Computed values

ordered Sn0.125Ge0.75Si0.125 (space group #160) was studied in GFN1-xTB (tight binding), where its cell volume V (hexagonal axes, 24 atoms) equals 600.4 Å³.
Within PET-OMAD-S+D3(BJ) (machine-learned potential), γ-Si3N4 (space group Fd-3m) is found to have a cell volume V (Z = 8) of 457.6 Å³.
Within DFT-PBEsol, Y2O2Se (space group #164) is found to have a cell volume V (5 atoms) of 84.33 Å³.
Al5N2As3 (space group #44) was studied in DFT (r2SCAN), where its cell volume V equals 336.8 Å³ and its number of atoms in the cell equals 20.